sulvanite Cu3NbTe4 (space group P-43m) (temperature: 600, bands: hse06, carriers: holes, doping: 19) was studied in phonons at Γ and the response to a field (r2SCAN), where its DC dielectric constant specified in the AMSET settings equals 9.3 and its effective polar optical phonon energy ħω_po equals 17 meV.
Heusler YCu2In (space group Fm-3m) was studied in r²SCAN, where its lightness in the CIE L*a*b* color space equals 78, its colour parameter a* equals -7, its yellowness (b*) equals 7 and its CIELAB chroma equals 10.
beta-GeS2 (space group P21/c) was studied in r2SCAN+rVV10, where its electron effective mass me* along the a direction equals 0.35 mₑ, its electron effective mass along the b axis equals 2.6 mₑ and its me* along c equals 10 mₑ.
Within r²SCAN, beta-Na2S2 is found to have a 298 K rms displacement ⟨u_c²⟩^(1/2) of sodium atoms of 0.152 Å, an rms displacement of Na perpendicular to c at 298 K of 0.138 Å, a 298 K rms displacement ⟨u_c²⟩^(1/2) of sulfur atoms of 0.121 Å and an rms displacement of S perpendicular to c at 298 K of 0.129 Å.
Ca2Rh3Ir2B4 (space group Fmmm) was studied in r²SCAN, where its plasma frequency equals 3.52 eV, its RMS Fermi velocity equals 4.17 ×10⁵ m/s, its interconnect figure of merit ρλ equals 18.6 ×10⁻¹⁶ Ω m², its ħω_p,min equals 3.17 eV, its largest principal plasma frequency equals 3.81 eV and its product of bulk resistivity and mean free path (ρ0λ) along the optimal axis equals 16.8 ×10⁻¹⁶ Ω m².
Fr2LiTlF6 (space group Fm-3m) was studied in HSE06, where its calculated direct gap Eg^dir equals 5.16 eV, its calculated band gap with SOC equals 4.50 eV and its calculated lowest direct bandgap including spin-orbit interaction equals 4.50 eV.
Within r²SCAN, neutral V_F (site 2 of 2) in CsH4MnO2F4 (space group C2/c) (24-atom supercell, referenced to the pure elements) (remark: doubtful: it includes the strain energy of another functional's geometry) is found to have an E_f of 3.67 eV.
Sn6AsTe3S2 (space group C2/m) was studied in r2SCAN+rVV10, where its avg. Bader vol. (Sn) equals 23.6 Å^3, its avg. Bader vol. (As) equals 27.4 Å^3, its avg. Bader vol. (Te) equals 35.5 Å^3 and its avg. Bader vol. (S) equals 26.6 Å^3.